Calculated properties

Q: What does r2SCAN meta-GGA give for TbNiB4 [I4/mmm]?
A: The elastic stiffness C11 is 404 GPa, the elastic stiffness C12 is 112 GPa, the elastic stiffness C13 is 64.1 GPa, the elastic stiffness C33 is 498 GPa, the elastic stiffness C44 is 130 GPa and the elastic stiffness C66 is 152 GPa.